Calculated properties

| Crystal | Symmetry | Method | Result |
|---|---|---|---|
| Y2ScGaAl2N6 | C2 | PBEsol | unit cell volume (24 atoms) 268.1 Å³ |
| Y3Au | Pnma | PBEsol | unit cell volume (Z = 4) 438.9 Å³ |